| crystal | space group | system | functional | formation energy with Fermi level in mid gap [eV] |
|---|---|---|---|---|
| CuPt₂S₄ | P2/m | N dopant on a S site (NS), 4o site at fractional coordinates 0.28, 0.27, 0.23, growth conditions minimizing the defect's formation energy | r²SCAN with HSE06 band edges | 3.77 |